Computed values

## Zr5Mn4Al [Pmmm]
r²SCAN results
E_above_hull: 120 meV/atom
energy of cohesion: 4.60 eV atom⁻¹
density of states at the Fermi level: 0.70 per eV per atom
unrenormalized Sommerfeld coefficient γ0: 16.6 mJ/(mol K²)
ρ_calc: 6.17 g/cm3

## iron thiogallate (FeGa2S4) [I-42m]
r²SCAN results
50 K vibrational entropy: 17.5 J/(mol K)
100 K vibrational entropy: 58.1 J/(mol K)
200 K vibrational entropy: 135.8 J/(mol K)
298 K vibrational entropy: 193.9 J/(mol K)
600 K vibrational entropy: 308.7 J/(mol K)
1000 K vibrational entropy: 396.2 J/(mol K)

## NbPd2Zn3 [P4mm]
PBEsol+DMFT results
Sommerfeld constant: 8.022 mJ/(mol K²)

## a-AgSe (atomic ratio Ag:Se = 17:83)
r²SCAN+rVV10 results
remark: a learned potential made the glass
phonon entropy at room temperature: 5.46 k_B per atom
zero-point vibrational energy (ZPVE): 22.2 meV/atom

## PdSnTe [Pbca]
r²SCAN results
E_above_hull: 0.0 meV/atom
energy of cohesion: 3.66 eV atom⁻¹
density of states at the Fermi level: 0.16 per eV per atom
unrenormalized Sommerfeld coefficient γ0: 1.11 mJ/(mol K²)
ρ_calc: 8.14 g/cm3
formation energy per atom including spin-orbit coupling: -0.442 eV atom⁻¹

## ScRuSb [Pnma]
r²SCAN results
E_above_hull: 51 meV/atom
energy of cohesion: 5.05 eV atom⁻¹
density of states at the Fermi level: 0.21 per eV per atom
unrenormalized Sommerfeld coefficient γ0: 1.47 mJ/(mol K²)
ρ_calc: 7.74 g/cm3
formation energy per atom including spin-orbit coupling: -0.758 eV atom⁻¹

## NbS [P-6m2]
r²SCAN, harmonic results
r2SCAN first phonon gap ω_top/ω_bottom (no gap = 1): 1.23
phonon zero-point energy computed with the r2SCAN functional: 45.9 meV/atom
vib. entropy (298 K, r2SCAN): 48.6 J/(mol K)

## Zr4SbAsP2 [P-6m2]
r²SCAN results
E_above_hull: 3 meV/atom
energy of cohesion: 5.76 eV atom⁻¹
density of states at the Fermi level: 0.25 per eV per atom
unrenormalized Sommerfeld coefficient γ0: 4.72 mJ/(mol K²)
ρ_calc: 6.36 g/cm3
formation energy per atom including spin-orbit coupling: -1.392 eV atom⁻¹

## CoNiW2P4 [P-3m1]
PBEsol+DMFT results
Sommerfeld constant: 7.488 mJ/(mol K²)

## La2Rh4GaSb3 [P-4m2]
r²SCAN results
E_above_hull: 3 meV/atom
energy of cohesion: 4.96 eV atom⁻¹
density of states at the Fermi level: 0.58 per eV per atom
unrenormalized Sommerfeld coefficient γ0: 13.6 mJ/(mol K²)
ρ_calc: 8.90 g/cm3
formation energy per atom including spin-orbit coupling: -0.948 eV atom⁻¹

## Cu3Sn with 6 of 30 Cu atoms replaced by Ni and 1 of 10 Sn atoms by Sb
r²SCAN results
reaction volume change ΔV/V0 (elements → compound): -11.3 %
formation enthalpy: -0.0293 eV/atom
energy relative to competing phases: 0.062 eV/atom

## CuCrF6 [R-3]
r²SCAN+U results
heat capacity at constant volume (50 K): 18.4 J/(mol K)
heat capacity at constant volume (100 K): 64.8 J/(mol K)
heat capacity at constant volume (200 K): 131.2 J/(mol K)
heat capacity at constant volume (298 K): 161.6 J/(mol K)
heat capacity at constant volume (600 K): 188.8 J/(mol K)
heat capacity at constant volume (1000 K): 195.2 J/(mol K)

## La2MnScS5 [Cmc21]
r²SCAN results
E_above_hull: 33 meV/atom
energy of cohesion: 5.44 eV atom⁻¹
density of states at the Fermi level: 0.44 per eV per atom
unrenormalized Sommerfeld coefficient γ0: 9.27 mJ/(mol K²)
ρ_calc: 4.57 g/cm3

## a-SbS (atomic ratio Sb:S = 32:68)
r²SCAN+rVV10 results
remark: a learned potential made the glass
phonon entropy at room temperature: 4.31 k_B per atom
zero-point vibrational energy (ZPVE): 34.2 meV/atom

## RhAg2Ga8 [C2/m]
r²SCAN results
E_above_hull: 67 meV/atom
energy of cohesion: 3.19 eV atom⁻¹
density of states at the Fermi level: 0.27 per eV per atom
unrenormalized Sommerfeld coefficient γ0: 6.9 mJ/(mol K²)
ρ_calc: 7.54 g/cm3

## Nb2Pd [Fmmm]
PBEsol+DMFT results
Sommerfeld constant: 5.280 mJ/(mol K²)